DFT results

Q: What does r²SCAN+rVV10 give for SiAs$_2$Te$_4$ in R$\bar{3}$m?
A: The ħω_p is 0.76 eV, the r.m.s. Fermi speed is 4.66 ×10⁵ m/s, the product of resistivity and mean free path is 432 ×10⁻¹⁶ Ω m², the minimum plasma frequency is 0.65 eV, the maximum plasma frequency is 0.81 eV and the ρ$_{0λ}$ along the best axis is 398 ×10⁻¹⁶ Ω m².

Q: What does DFT (r2SCAN) give for PdPtB in Fdd2?
A: The bulk modulus is 230 GPa.